First-principles data

At the r2SCAN meta-GGA level, RhCu2Al [F-43m] shows a lowest zone-centre optic mode frequency (negative when imaginary) of 164.4 1/cm.

At the DFT (PBEsol) level, Sn6Pd4La [I-42m] shows a lowest zone-centre optic mode frequency (negative when imaginary) of 35.04 1/cm.

According to r2SCAN meta-GGA, Zn2GeO4 (zinc germanate) [Imma] has a lowest zone-centre optic mode frequency (negative when imaginary) of 93.58 1/cm.

At the PET-OMAD-S (machine-learned potential) level, SrPdSb [P63/mmc] shows a lowest zone-centre optic mode frequency (negative when imaginary) of 47.04 1/cm.

At the PET-OMat-S (machine-learned potential) level, LiSeAsS [Cm] shows a lowest zone-centre optic mode frequency (negative when imaginary) of -43.39 1/cm.

According to PET-OMAD-S (machine-learned potential), MgZrSi [P-6m2] (remark: doubtful: it relaxed to a cell whose proportions differ from the given one's by over 8%) has a lowest zone-centre optic mode frequency (negative when imaginary) of 90.54 1/cm.

According to HSE06 hybrid DFT, Ga2RhMg3 [Immm] (+2% strain along [100], no Poisson relaxation) (remark: doubtful: it relaxed to a cell whose proportions differ from the given one's by over 8%) has a lowest zone-centre optic mode frequency (negative when imaginary) of 74.57 1/cm.

According to PET-OMat-S (machine-learned potential), ZrTi2InB [P4/mmm] has a lowest zone-centre optic mode frequency (negative when imaginary) of 112.6 1/cm.

At the HSE06 hybrid DFT level, Cr2N [P63/mmc] shows a lowest zone-centre optic mode frequency (negative when imaginary) of -168.7 1/cm.

At the r2SCAN meta-GGA level, NbTaLa2Se8 [C2] (fixed Lu2TaNbSe8 cell) shows a lowest zone-centre optic mode frequency (negative when imaginary) of 44.90 1/cm.

At the r2SCAN+D3(BJ) level, SnHf2SSe5 [Cm] (+3% strain along [010], no Poisson relaxation) shows a lowest zone-centre optic mode frequency (negative when imaginary) of 46.65 1/cm.

According to HSE06 hybrid DFT, Co2Si (dicobalt silicide) [P-62m] has a lowest zone-centre optic mode frequency (negative when imaginary) of 95.04 1/cm.

At the DFT (PBEsol) level, Sn4NiCu [R-3m] shows a lowest zone-centre optic mode frequency (negative when imaginary) of 67.73 1/cm.

At the SevenNet-0 (machine-learned potential) level, GeBiF5 [C2/c] shows a lowest zone-centre optic mode frequency (negative when imaginary) of -150.1 1/cm.

According to r2SCAN+D3(BJ), N3Cl (chlorine azide) [Cmc21] has a lowest zone-centre optic mode frequency (negative when imaginary) of 69.86 1/cm.

According to DFT (PBEsol), In2Ba3As3P [C2] has a lowest zone-centre optic mode frequency (negative when imaginary) of 38.33 1/cm.

At the r2SCAN meta-GGA level, CaMgO2 (calcium magnesium oxide) [P4/nmm] shows a lowest zone-centre optic mode frequency (negative when imaginary) of -112.5 1/cm, a mean high-frequency relative permittivity of 3.352, a directionally averaged long-wavelength refractive index of 1.831 and a birefringence (ne − no) of 0.076.

At the DFT (PBEsol) level, HgMgBa6 [I4/mmm] shows a lowest zone-centre optic mode frequency (negative when imaginary) of 30.76 1/cm.

When BeO (P63mc) is measured, the electronic permittivity is 3 (optical dielectric constant), the refractive index is 1.72 (hexagonal, at 589 nm) and the size of the birefringence is 0.015 (bromellite, at 589 nm). At the SG4 level, wurtzite beryllia shows a lowest zone-centre optic mode frequency (negative when imaginary) of 322.8 1/cm, a mean high-frequency relative permittivity of 3.139, a directionally averaged long-wavelength refractive index of 1.772 and a birefringence (ne − no) of 0.019.

According to MACE-MPA-0 (machine-learned potential), Zn2CdMgSe2S2 [C2] ((001)-plane biaxial strain: -2.25%) has a lowest zone-centre optic mode frequency (negative when imaginary) of 62.53 1/cm.

At the DFT (PBEsol) level, TiMoCN [I-4m2] shows a lowest zone-centre optic mode frequency (negative when imaginary) of 83.16 1/cm.

According to HSE06 hybrid DFT, rock salt gallium(II) telluride (+2.25% [001]/[110] shear strain) has a lowest zone-centre optic mode frequency (negative when imaginary) of 71.21 1/cm.

At the PET-OMat-S (machine-learned potential) level, WMnNiAl [F-43m] (+1.5% shear strain between [001] and [110]) shows a lowest zone-centre optic mode frequency (negative when imaginary) of 171.2 1/cm.

At the PET-OMat-S (machine-learned potential) level, Au3Ag [Pmm2] shows a lowest zone-centre optic mode frequency (negative when imaginary) of 33.56 1/cm.

At the PET-MAD-S 1.6 (machine-learned potential) level, Ga3In2As4Sb [I-4m2] shows a lowest zone-centre optic mode frequency (negative when imaginary) of 35.72 1/cm, an average lattice thermal conductivity at 300 K of 10.15 W/mK, a phonon thermal conductivity perpendicular to the c-axis at 300 K of 12.41 W/mK and an average κL at 300 K (isotopically pure) of 10.26 W/mK.

According to MACE-MPA-0 (machine-learned potential), ZnLaCa [I4mm] has a lowest zone-centre optic mode frequency (negative when imaginary) of 89.15 1/cm.

At the DFT (PBEsol) level, P-AlTi3C ((001)-plane biaxial strain: +1.2%) shows a lowest zone-centre optic mode frequency (negative when imaginary) of 220.2 1/cm.

At the DFT (PBEsol) level, tetragonal molybdenum dioxide shows a lowest zone-centre optic mode frequency (negative when imaginary) of 145.9 1/cm.

According to PET-OMAD-S (machine-learned potential), PtBaTe [P63/mmc] has a lowest zone-centre optic mode frequency (negative when imaginary) of 46.41 1/cm.

At the r2SCAN meta-GGA level, IrTaSi [F-43m] (uniaxially strained by -4.5% along [111]) shows a lowest zone-centre optic mode frequency (negative when imaginary) of 201.4 1/cm.

At the r2SCAN meta-GGA level, NbTi2Ru3 [P4/mmm] shows a lowest zone-centre optic mode frequency (negative when imaginary) of 106.0 1/cm.

At the HSE06 hybrid DFT level, InAu3 [Pm-3m] shows a lowest zone-centre optic mode frequency (negative when imaginary) of 52.55 1/cm.